Simulation summary

Formula  Space group  System  Method  Result
ordered Zr0.375Ti0.625N(01-12)  R-3m, No. 166  -  RPBE  RPBE E_ads(N2, molecular) -0.24 eV
Ba2HoRuO6  Fm-3m  -  r²SCAN  bulk modulus divided by modulus of rigidity 1.75; longitudinal sound velocity vL 6.07 km/s; S-wave velocity VS 3.46 km/s; mean sound speed 3.85 km/s; Debye temperature 470 K; minimum lattice thermal conductivity κ_min 1.2 W/(m·K)
Ag3NbSeTe3  R3m  -  r2SCAN0  computed lowest direct band-gap energy E_dir 1.478 eV
MgNb2O6(110) [Pbcn] covered by PdHg(101) [P4/mmm]  -  -  r2SCAN+rVV10  minimum interfacial distance 2.17 Å; interface dipole potential step ΔV -0.17 eV
SrCuSn  Imm2, No. 44  -  r²SCAN  Fermi-level DOS including spin-orbit effects 0.39 per eV per atom
Sc5Rh2Al4  Pbam, No. 55  -  r²SCAN  CIELAB lightness L* 78; CIE 1976 a* coordinate 0.00; b* value 2; colour coordinate C* (CIELAB) 2
Pd2CuSn4  R-3m, No. 166  (10-10) biaxial strain, ε∥ = +1.6%, ε⊥ = 0  MACE-MPA-0 (machine-learned potential)  frequency of the lowest Γ-point optical mode (negative values denote imaginary frequencies) 43.55 cm⁻¹
Pnnm FeAs2(101) on Pm-3m SrZrO3(100)  -  -  r2SCAN+rVV10 with HSE06 band edges  VBO (FeAs2 relative to SrZrO3) 2.38 eV; CBO (FeAs2 relative to SrZrO3) -1.14 eV
C8H10N4NiO6S2  P-1, No. 2  -  HSE  computed band gap 3.6 eV
Na2RuO3  C2/m  -  r²SCAN  net magnetic moment μ 0.0 μB per atom
Ca2Pd2Li  Immm, No. 71  -  vdW-DF-cx  computed band gap 0.0 eV
RbInO2  R-3m, No. 166  -  r²SCAN  m* of holes parallel to the (001) plane 2.2 m_e; c-axis hole effective mass 3.1 m_e